| Crystal | Symmetry | Case | Functional | Remark | Result |
|---|---|---|---|---|---|
| Sc2Ti2N3 | C2/m | - | PBEsol+DMFT at 600 K with a fixed double counting, paramagnetic | - | paramagnet's gap by DMFT 0.0 eV; mass enhancement by DMFT 1.13; electronic heat capacity coefficient γ by DMFT, per formula unit 7.8 mJ/(mol K²); largest instantaneous local moment along one axis by DMFT 1.49 μB; paramagnet's largest lasting local moment along one axis by DMFT 0.09 μB |
| AlFeMn | P4/nmm, #129 | j: 1.0, double counting: fixed, kelvin: 600 | r2SCAN+DMFT at 600 K with J = 1 eV and a fixed double counting, paramagnetic | - | paramagnet's gap by DMFT 0.0 eV; largest instantaneous local moment along one axis by DMFT 3.53 μB |
| Mn<sub>2</sub>Ti<sub>4</sub>C<sub>5</sub>As | P6<sub>3</sub>/mmc, #194 | double counting: fixed, bands: r2scan, kelvin: 600 | r2SCAN+DMFT at 600 K with a fixed double counting, paramagnetic | - | paramagnet's gap by DMFT 0.0 eV; paramagnet's largest lasting local moment along one axis by DMFT 0.70 μB; largest instantaneous local moment along one axis by DMFT 2.01 μB |
| Co<sub>9</sub>MnZrTm<sub>5</sub>Si<sub>2</sub> | R3m, #160 | - | PBEsol+DMFT at 600 K with a fixed double counting, paramagnetic | 4f levels left out; 4f moments left out | paramagnet's gap by DMFT 0.0 eV; instantaneous local moment by DMFT 2.89 μB; lasting local moment by DMFT 2.27 μB |
| NiAs-type chromium monoselenide | - | - | PBEsol+DMFT at 600 K with a fixed double counting, paramagnetic | - | paramagnet's gap by DMFT 0.0 eV; largest instantaneous local moment along one axis by DMFT 4.12 μB; paramagnet's largest lasting local moment along one axis by DMFT 3.98 μB |
| AlZnCo<sub>2</sub> | Fm-3m, #225 | double counting: fixed, kelvin: 600 | PBEsol+DMFT at 600 K with a fixed double counting, paramagnetic | - | paramagnet's gap by DMFT 0.0 eV; mass enhancement by DMFT 1.50; electronic heat capacity coefficient γ by DMFT, per formula unit 6.2 mJ/(mol K²); paramagnet's largest lasting local moment along one axis by DMFT 0.20 μB; largest instantaneous local moment along one axis by DMFT 1.34 μB |
| Bi<sub>2</sub>RhCo | P-3m1, #164 | double counting: fixed, bands: r2scan, kelvin: 600 | r2SCAN+DMFT at 600 K with a fixed double counting, paramagnetic | - | paramagnet's gap by DMFT 0.0 eV; paramagnet's largest lasting local moment along one axis by DMFT 0.58 μB; largest instantaneous local moment along one axis by DMFT 1.50 μB |
| Cu<sub>3</sub>Co<sub>2</sub> | R-3m, #166 | double counting: fixed, bands: r2scan, kelvin: 600 | r2SCAN+DMFT at 600 K with a fixed double counting, paramagnetic | - | paramagnet's gap by DMFT 0.0 eV; paramagnet's largest lasting local moment along one axis by DMFT 0.63 μB; largest instantaneous local moment along one axis by DMFT 1.54 μB |
| BiVZr<sub>2</sub> | I4/mcm, #140 | double counting: fixed, bands: pbesol, kelvin: 600 | PBEsol+DMFT at 600 K with a fixed double counting, paramagnetic | - | paramagnet's gap by DMFT 0.0 eV; paramagnet's largest lasting local moment along one axis by DMFT 2.54 μB; largest instantaneous local moment along one axis by DMFT 3.00 μB |
| Ti<sub>2</sub>Se | Pnma, #62 | - | PBEsol+DMFT at 600 K with a fixed double counting, paramagnetic | - | paramagnet's gap by DMFT 0.0 eV; mass enhancement by DMFT 1.30; electronic heat capacity coefficient γ by DMFT, per formula unit 6.7 mJ/(mol K²); instantaneous local moment by DMFT 1.67 μB; lasting local moment by DMFT 0.20 μB |
| Mn<sub>2</sub>VC | Pnma, #62 | double counting: fixed, bands: r2scan, kelvin: 600 | r2SCAN+DMFT at 600 K with a fixed double counting, paramagnetic | - | paramagnet's gap by DMFT 0.0 eV; mass enhancement by DMFT 1.44; electronic heat capacity coefficient γ by DMFT, per formula unit 10.8 mJ/(mol K²); paramagnet's largest lasting local moment along one axis by DMFT 0.36 μB; largest instantaneous local moment along one axis by DMFT 1.99 μB |
| Sr3Fe2O5 | Immm | u: 10.1, double counting: following, kelvin: 600 | PBEsol+DMFT at 600 K with U = 10.1 eV, paramagnetic | - | paramagnet's gap by DMFT 2.0 eV; paramagnet's largest lasting local moment along one axis by DMFT 3.80 μB; largest instantaneous local moment along one axis by DMFT 3.88 μB |
| Fe3Pd4Al8 | Pm-3m | double counting: fixed, bands: pbesol, kelvin: 600 | PBEsol+DMFT at 600 K with a fixed double counting, paramagnetic | - | paramagnet's gap by DMFT 0.0 eV; mass enhancement by DMFT 2.17; electronic heat capacity coefficient γ by DMFT, per formula unit 60.2 mJ/(mol K²); paramagnet's largest lasting local moment along one axis by DMFT 0.82 μB; largest instantaneous local moment along one axis by DMFT 1.78 μB |
| Al<sub>8</sub>FeMn<sub>2</sub> | Cmcm, #63 | double counting: fixed, bands: r2scan, kelvin: 600 | r2SCAN+DMFT at 600 K with a fixed double counting, paramagnetic | - | paramagnet's gap by DMFT 0.0 eV; mass enhancement by DMFT 1.46; electronic heat capacity coefficient γ by DMFT, per formula unit 27.7 mJ/(mol K²); lasting local moment by DMFT 0.54 μB; largest instantaneous local moment along one axis by DMFT 1.95 μB |
| Pd<sub>2</sub>Mn | Pnma, #62 | - | r2SCAN+DMFT at 600 K with a fixed double counting, paramagnetic | - | paramagnet's gap by DMFT 0.0 eV; largest instantaneous local moment along one axis by DMFT 4.17 μB; lasting local moment by DMFT 4.09 μB |
| VMo2Si2 | P4/mbm | double counting: fixed, bands: r2scan, kelvin: 600 | r2SCAN+DMFT at 600 K with a fixed double counting, paramagnetic | - | paramagnet's gap by DMFT 0.0 eV; mass enhancement by DMFT 1.37; electronic heat capacity coefficient γ by DMFT, per formula unit 13.5 mJ/(mol K²); paramagnet's largest lasting local moment along one axis by DMFT 0.53 μB; largest instantaneous local moment along one axis by DMFT 1.93 μB |
| Pd<sub>2</sub>Fe | Cmmm, #65 | - | PBEsol+DMFT at 600 K with a fixed double counting, paramagnetic | - | paramagnet's gap by DMFT 0.0 eV; largest instantaneous local moment along one axis by DMFT 3.06 μB; paramagnet's largest lasting local moment along one axis by DMFT 2.94 μB |
| TmFePd6 | P4/mmm | double counting: fixed, bands: pbesol, kelvin: 600 | PBEsol+DMFT at 600 K with a fixed double counting, paramagnetic | 4f levels left out | paramagnet's gap by DMFT 0.0 eV |